Computed values

1. Y2ScTe2 [P4/mbm]: r²SCAN+rVV10 cell volume V 263.6 Å³, number of atoms in the cell 10
2. CsPa3O2N4 [P2_1/c]: r²SCAN+rVV10 unit cell volume (40 atoms) 634.4 Å³